crystal, space group, case, theory, result
Ba3YBi2, P4/mmm, spin polarisation off, DFT (r2SCAN), crystallographic density D_x 6.16 g/cm3; E_coh 3.38 eV per atom; D(E_F) 0.957 per eV per atom
W3Mo2, I4/mmm, -, DFT (r2SCAN), "density of states N(E) averaged over approximately E_F ± 0.2 eV 0.454 states/eV per atom; unscreened plasma energy averaged over polarisation directions 7.614 eV; ω_p (basal plane) 7.680 eV; intraband plasma frequency ω_p (E ∥ c) 7.480 eV; product of resistivity and electron mean free path, averaged over directions 7.928 10⁻¹⁶ Ω m²; basal-plane ρλ 7.846 10⁻¹⁶ Ω m²"
ZrSnO4, Pmn21, -, hybrid DFT (HSE06), computed bandgap energy 4.1 eV
Eu2AlUO6, Fm-3m, -, DFT (r2SCAN), largest local moment 6.85 μB; saturation magnetization 1.33 T; energy by which FM order is favored over the best competing order 5 meV per magnetic atom
CuScS2, P3m1, temperature: 300, DFT-PBEsol, "lattice thermal conductivity along the most conductive direction at 300 K from the Boltzmann transport equation with PBEsol 6.00 W/mK; smallest principal value of the PBEsol BTE lattice thermal conductivity tensor at 300 K 4.41 W/mK; max/min anisotropy ratio of κ_lat at 300 K from Boltzmann transport calculations using the PBEsol functional 1.36; κ_l,avg (300 K, isotopically pure, BTE, PBEsol) 5.50 W/mK; PBEsol-BTE average phonon linewidth normalized by frequency at 300 K 2.6 %; MFP above which phonons contribute half of κ_L at 300 K from the Boltzmann transport equation with PBEsol 59.8 nm"
D022 titanium trialuminide, I4/mmm, -, DFT-PBEsol, "density of states N(E) averaged over approximately E_F ± 0.2 eV 0.430 states/eV per atom; average band velocity magnitude at E_F 4.643 10⁵ m/s; unscreened plasma energy averaged over polarisation directions 4.257 eV; ω_p (basal plane) 4.387 eV; intraband plasma frequency ω_p (E ∥ c) 3.984 eV; product of resistivity and electron mean free path, averaged over directions 14.32 10⁻¹⁶ Ω m²"
antifluorite potassium sulfide, -, +1% strain applied along the [111] axis, DFT-PBEsol, "lowest zone-center optical phonon frequency (negative if imaginary) 125.9 cm-1; orientation-averaged phonon thermal conductivity at 300 K 3.543 W/mK; κ_ph(300 K) perpendicular to the c axis 3.585 W/mK; lattice contribution to the c-axis thermal conductivity at 300 K 3.458 W/mK; κ_l,avg (300 K, no isotope scattering) 3.566 W/mK"
L10 AuCu, P4/mmm, +0.5% biaxial strain in the (001) plane, PET-OMat-S (machine-learned potential), lowest zone-center optical phonon frequency (negative if imaginary) 149.3 cm-1